Computed values

- barium nickel oxide (Ba3Ni2O5) in Cmcm, No. 63: PET-OMat, harmonic, on a structure that the potential relaxed and DFT didn't ratio of the lowest phonon gap's upper edge to its lower (1 if there is no gap) by a learned potential 1, zero-point energy by a learned potential 41.8 meV per atom, vibrational entropy at 298 K by a learned potential 302 J/(mol K)
- intermetallic PtPd3Ni4 in I4/mmm, No. 139: PBEsol+DMFT electronic heat capacity coefficient γ 87.20 mJ/(mol K²)